First-principles data

Na₄B₂O₅ [C2/c, monoclinic] by r²SCAN => unit cell volume (Z = 4) 557.5 Å³
Ta2SnTe6 [C2/m] by LDA => unit-cell volume (18 atoms) 490.8 Å³
wurtzite SnC by PBEsol => unit cell volume 63.63 Å³, number of formula units Z 2
alpha-SrSi₂ by PET-OMat-S (machine-learned potential) => cell volume V 282.3 Å³, number of formula units Z 4, volume per atom 23.53 Å³